First-principles data

We ran HSE06 on the chalcopyrite AgGaTe2 (101)/tetragonal AgInSe2 (101) heterointerface, lattice match 2 (remark: not checked against measurements) and found that its VBO (film relative to the substrate) is 0.64 eV and its CBO (film relative to the substrate) is 0.82 eV. When C2/c ZrMo2O8(001) on I-42d CuInSe2(110) is calculated with r2SCAN+rVV10 with HSE06 band edges, the VBO (film relative to the substrate) is -3.50 eV and the CBO (film relative to the substrate) is 0.0858 eV. We ran r2SCAN+rVV10 with HSE06 band edges on the hexagonal ZnO (11-20)/TiO2 (112) [I4_1/amd] heterointerface, lattice match 3 and found that its VBO (film relative to the substrate) is 0.599 eV and its CBO (film relative to the substrate) is -0.472 eV. As measured, the interface of TiO2 with ZnO has a valence band offset of 0.06 eV (ZnO's edge is the higher, nanostructure, ZnO nanosheets on rutile TiO2 nanowires, XPS) and a conduction band offset of 0.1 eV (ZnO's edge is the higher, nanostructure, ZnO nanosheets on rutile TiO2 nanowires, XPS and optical gaps). When the cubic AlP (111)A/cubic GaP (111)B heterointerface, lattice match 3 is calculated with r2SCAN+rVV10 (remark: not checked against measurements), the VBO (film relative to the substrate) is -0.60 eV and the CBO (film relative to the substrate) is -0.49 eV. Experiment gives the interface of AlP with GaP (zincblende) a valence band offset of 0.55 eV (GaP's edge is the higher).